First-principles data

cubic Th3P4-type Ti3N4, (211) facet by r²SCAN -> surface energy γ 1.55 J/m^2
TiAsO3 (space group Pmm2, #25) by r2SCAN+U+rVV10 -> theoretical density 4.60 g/cm³, decomposition energy (negative if stable) 163 meV per atom, total DOS at the Fermi energy 0.06 per eV per atom
CuSr2TeO6 (space group I4/m, #87) by r²SCAN -> EFG tensor eigenvalue V_zz for Sr -3.91 ×10²¹ V/m², Sr-site field-gradient asymmetry parameter 0.00, absolute value of the nuclear quadrupole coupling constant of strontium 28.8 MHz, max. NQR freq. (Sr) 4.81 MHz, EFG tensor eigenvalue V_zz for Cu -17.0 ×10²¹ V/m², Cu-site field-gradient asymmetry parameter 0.01
Rb2TeBr4 (space group I4/mmm, #139) by HSE06 -> average volume per atom 41.3 Å³ per atom
CuBi2CsS4 (space group Cmc21, #36) by r2SCAN+rVV10 -> closest Cu–S contact distance 2.27 Å, closest Bi–S contact distance 2.69 Å, closest Cs–S contact distance 3.41 Å
NiPt2Ag (space group R-3m) by r²SCAN -> EFG tensor eigenvalue V_zz for Ni -1.83 ×10²¹ V/m², Ni-site field-gradient asymmetry parameter 0.00, absolute value of the nuclear quadrupole coupling constant of nickel 7.17 MHz, max. NQR freq. (Ni) 3.58 MHz, EFG tensor eigenvalue V_zz for Ag -2.73 ×10²¹ V/m², Ag-site field-gradient asymmetry parameter 0.00
Ir3W2V (space group Pmmm, #47) by r²SCAN -> ratio of absorption cross-section to particle volume for a small sphere suspended in water at wavelengths of 400 to 700 nm 8.2 μm²/μm³, ratio of absorption cross-section to particle volume for a small sphere suspended in water at wavelengths of 700 to 1350 nm 4.9 μm²/μm³
Ga4PdIr2Ba (space group R-3m, #166) by r²SCAN -> bulk modulus K 94 GPa
FeV3Ta2 (space group R-3m, #166) by r2SCAN+SOC -> Fe orbital magnetic moment (spin quantization axis along c) 0.057 Bohr magnetons, orbital contribution to the Ta magnetic moment with spins oriented along the a axis 0.003 Bohr magnetons
TaS2 (space group P63mc, #186) by vdW-DF3-opt2 -> calculated band gap E_g 0.00 eV
W2N (space group P63/mmc), +4.5% biaxial strain in the (10-10) plane by BEEF-vdW -> mean density of states in a window of roughly ±0.2 eV centred on E_F 0.596 states/eV per atom, energy difference ΔE with respect to the unstrained lattice 78.45 meV per atom, mean in-plane stress σ_∥ (positive = tensile) 20.85 GPa
BaHf(PO4)2 (space group P-3m1), F on O's site, site 2d at 1/3 2/3 0.06, in the growth that favours it most by r2SCAN with HSE06 band edges (remark: The perfect crystal gains by a distortion that a defect or a carrier set off in another calculation, so it is probably unstable at 0 K, and these numbers are for the undistorted form) -> defect formation energy of the +1 charge state for E_F at the valence band edge -3.08 eV, defect formation energy of the -1 charge state for E_F at the valence band edge 5.89 eV
β-Ga2O3(001)/Nb3Ir interface by r²SCAN -> γ_int 1.53 J/m^2
VTaNb (space group Imma, #74) by MACE-MPA-0 (machine-learned potential) (remark: without LO-TO splitting) -> ω_max(Γ) 220 cm-1
La2MoO6 (space group I-42m), holes by HSE06+SOC -> Seebeck coefficient at 900 K and a carrier concentration of 1e+18 cm⁻³ 835 uV/K, Seebeck coefficient at 900 K and a carrier concentration of 1e+19 cm⁻³ 636 uV/K, Seebeck coefficient at 900 K and a carrier concentration of 1e+20 cm⁻³ 438 uV/K, Seebeck coefficient at 900 K and a carrier concentration of 1e+21 cm⁻³ 238 uV/K
Fm-3m LiCl(100) on Fm-3m Rb2PbCl6(100) by r2SCAN+rVV10 -> work of separation (WoS) 0.158 J/m^2, closest atomic contact across the interface 2.52 Å, interface dipole Δ 0.431 eV